Calculated properties

## BaCaAl8 (space group Cmmm)
PBEsol results
unit cell volume: 437.1 Å³
number of formula units Z: 2

## spinel NiCr2O4 (space group Fd-3m)
PBE+D3 results
remark: D3 may have made this false
unit cell volume: 571.2 Å³
number of formula units Z: 8

## Cu3PSeS3 (space group P21)
r2SCAN+rVV10 results
unit cell volume: 282.9 Å³
number of formula units Z: 2

## TaSiC2 (space group I-42d)
PET-OMAD-S (machine-learned potential) results
unit cell volume: 194.0 Å³
number of formula units Z: 4
volume per atom: 12.12 Å³